We ran rVV10 on an ultrathin sheet of CoC<sub>4</sub>N<sub>2</sub>H<sub>8</sub>O<sub>4</sub> in #12 (1 layer) and found that its cleavage energy E<sub>cl</sub> is 0.53 J m-2.

When SrPt<sub>6</sub>Ga<sub>12</sub> in #166 is calculated with r2SCAN meta-GGA, the per-atom electron population of the occupied Pt(5d) states is 8.9, the occupied Pt 5d band centre relative to E<sub>F</sub> is -4.17 eV, the per-atom electron population of the occupied Ga(4s) states is 1.1, the occupied Ga 4s band centre relative to E<sub>F</sub> is -7.04 eV, the per-atom electron population of the occupied Ga(4p) states is 2.1 and the occupied Ga 4p band centre relative to E<sub>F</sub> is -4.26 eV.

We ran r2SCAN+rVV10 on BiO(NO<sub>3</sub>) in #39 and found that its formation energy is -0.77 eV/atom.

We ran r2SCAN meta-GGA on the (001) surface of TbIrSi3 in I4mm (ending in Ir over 2 Si) and found that its work function Φ is 4.62 eV.

We ran HSEsol on Sr<sub>2</sub>CaAu in #38 and found that its theoretical band-gap energy is 0.00 eV.

When Al<sub>3</sub>BC in #194 is calculated with HSE06 + SOC, the relaxation-time-normalized electrical conductivity of the undoped crystal parallel to the a axis at 600 K is 0.00085 ×10¹⁸ per Ω m s, the relaxation-time-normalized electrical conductivity of the undoped crystal parallel to the a axis at 900 K is 0.039 ×10¹⁸ per Ω m s, the intrinsic electrical conductivity in the c direction divided by the relaxation time at 600 K is 0.00029 ×10¹⁸ per Ω m s and the intrinsic electrical conductivity in the c direction divided by the relaxation time at 900 K is 0.013 ×10¹⁸ per Ω m s.

When V<sub>5</sub>W<sub>4</sub>Cr in #123 is calculated with r2SCAN meta-GGA, the local magnetic moment on Cr is 1.58 μB.

When La<sub>5</sub>Zn<sub>2</sub>Sb in #140 is calculated with r2SCAN meta-GGA, the V<sub>zz</sub>(Zn) is -3.25 ×10²¹ V/m², the Zn quadrupolar asymmetry parameter η<sub>Q</sub> is 0.70, the Zn NQCC (absolute value) is 9.60 MHz, the highest nuclear quadrupole resonance frequency of zinc is 2.67 MHz, the V<sub>zz</sub>(Sb) is -14.0 ×10²¹ V/m² and the Sb quadrupolar asymmetry parameter η<sub>Q</sub> is 0.00.

When crystalline OsTa on top of HfSiO<sub>4</sub>, with 4.5 O/nm² at the interface is calculated with r2SCAN with HSE06 band edges (remark: a learned potential made the glass; doubtful), the Φ<sub>Bp</sub> is 4.049 eV.

We ran r2SCAN meta-GGA on Hf<sub>2</sub>CoIrBi<sub>2</sub> in #6 and found that its ΔE<sub>hull</sub> is 13 meV atom⁻¹, its energy of cohesion is 5.35 eV/atom, its mass per unit volume is 13.67 g/cm³ and its formation energy with SOC is -0.447 eV/atom.

We ran r2SCAN+U on CoCrF<sub>6</sub> in #2 and found that its electron density-of-states effective mass is 8.0 m_0, its N<sub>C</sub> (300 K) is 5.6e+20 cm⁻³, its splitting between the lowest CB and the next like-spin CB is 0.20 eV, its ΔE from CBM to opposite-spin CBM is 3.76 eV, its effective mass of a hole (m*<sub>h</sub>) is 9.1 m_0 and its m<sub>dh</sub>* is 8.9 m_0.

When a rhombohedral Ga<sub>2</sub>O<sub>3</sub>(01-12)/rhombohedral MgPdF<sub>6</sub>(01-12) stack is calculated with r2SCAN+rVV10, the work of separation W<sub>sep</sub> is 0.89 J m-2, the shortest film–substrate distance is 1.90 angstrom and the interface dipole (ID) is -1.85 eV.

We ran r2SCAN, against HSE06's band edges on S<sub>i</sub> in AgHg<sub>2</sub>GaS<sub>4</sub> in #121 and found that its donor depth below E<sub>c</sub> is 0.63 eV and its deepest defect transition level, from the nearer of the VBM and CBM is 0.56 eV.

When AcPdRuO<sub>6</sub> in #163 is calculated with r2SCAN meta-GGA, the magnitude of m<sub>s</sub>(Ru) with SOC is 1.52 μB.

When BaNdInO<sub>4</sub> in #14 is calculated with r2SCAN meta-GGA, the rigidity modulus is 48.3 GPa, the Young's modulus is 127 GPa, the lateral contraction ratio ν is 0.31, the mass per unit volume is 6.83 g/cm³, the modulus of hydrostatic compression is 110 GPa and the universal anisotropy index A^U is 0.41.

We ran r2SCAN meta-GGA on Ti2NiRu in P4/mmm and found that its Ti 3d projected DOS at the Fermi level (states/eV per Ti atom) is 0.62, its Ni 3d projected DOS at the Fermi level (states/eV per Ni atom) is 0.30 and its Ru 4d projected DOS at the Fermi level (states/eV per Ru atom) is 0.16.

When FeNi<sub>7</sub> in #225 is calculated with DFT (PBEsol), the Drude plasma energy ħω_p in the majority-spin channel is 5.2 eV, the majority-spin DOS at E<sub>F</sub> is 0.16 per eV per atom, the λ<sub>ep</sub> for majority-spin carriers is 0.058, the λ<sub>tr</sub> (majority spin) is 0.058, the ħω_p (minority spin) is 3.2 eV and the minority-spin density of states at the Fermi level is 1.04 per eV per atom.

We ran optB88-vdW on orthorhombic LaGaO3 in Pnma and found that its stiffness matrix element C33 is 291 GPa, its stiffness matrix element C44 is 92.1 GPa and its stiffness matrix element C66 is 96.6 GPa.

When Co4NiPt in Pmmm is calculated with r2SCAN + SOC, the MAE density is 3.23 MJ/m³, the magnetic anisotropy energy (MAE) is 0.28 meV per magnetic atom, the magnetocrystalline anisotropy field μ₀H_A is 5.5 T, the hardness parameter κ is 1.38, the theoretical maximum energy product is 426 kJ/m³ and the spin contribution to the magnetization is 1.46 T.

We ran r2SCAN meta-GGA on TiVRuSn in #216 and found that its average Bader volume of Ti is 10.6 Å^3, its average Bader volume of V is 12.5 Å^3, its average Bader volume of Ru is 21.3 Å^3 and its average Bader volume of Sn is 19.2 Å^3.

We ran r2SCAN+rVV10 on CaCrC in #129 and found that its Cr–C nearest-neighbor distance is 2.06 angstrom and its Ca–C nearest-neighbor distance is 2.73 angstrom.

When Cs4RbKAs2 in P-6m2 is calculated with r2SCAN+rVV10, the electron mass m* in the basal (ab) plane is 0.22 m_0 and the effective electron mass in the c direction is 0.21 m_0.

When ordered SrIn<sub>0.25</sub>Al<sub>0.75</sub> in #25 is calculated with r2SCAN meta-GGA, the V<sub>zz</sub>(In) is -6.30 ×10²¹ V/m², the In quadrupolar asymmetry parameter η<sub>Q</sub> is 0.98, the In NQCC (absolute value) is 118 MHz and the highest nuclear quadrupole resonance frequency of indium is 18.0 MHz.

When TiW6Al in P4/mmm is calculated with MACE-MPA-0 (machine-learned potential), the Hill shear modulus is 93.66 GPa, the Young's modulus E in the Hill approximation is 252.0 GPa, the stiffness matrix element C11 is 405.2 GPa, the stiffness matrix element C12 is 199.5 GPa, the stiffness matrix element C13 is 213.9 GPa and the stiffness matrix element C33 is 381.4 GPa.